Calculated properties

PtPd8Sr3 (R-3m, #166); DFT (r2SCAN); σ_abs/V for a small spherical nanoparticle in water at λ = 400–700 nm: 20 μm²/μm³; σ_abs/V for a small spherical nanoparticle in water at λ = 700–1350 nm: 5.3 μm²/μm³
Sn4Cu4Pr3 (Immm, #71); DFT (r2SCAN); σ_abs/V for a small spherical nanoparticle in water at λ = 400–700 nm: 12 μm²/μm³; σ_abs/V for a small spherical nanoparticle in water at λ = 700–1350 nm: 5.0 μm²/μm³
SnGa2Au2Sr (P-3m1, #164); DFT (r2SCAN); σ_abs/V for a small spherical nanoparticle in water at λ = 400–700 nm: 15 μm²/μm³; σ_abs/V for a small spherical nanoparticle in water at λ = 700–1350 nm: 2.4 μm²/μm³
In5AuBa (P4/mmm, #123); DFT (r2SCAN); σ_abs/V for a small spherical nanoparticle in water at λ = 400–700 nm: 15 μm²/μm³; σ_abs/V for a small spherical nanoparticle in water at λ = 700–1350 nm: 3.0 μm²/μm³